Computed values

We ran r²SCAN on Ag2ZnSnS4 (space group Aem2) (remark: doubtful: it includes the strain energy of another functional's geometry) and found that its E − E(I-42m ordering) is -3.726 meV per atom.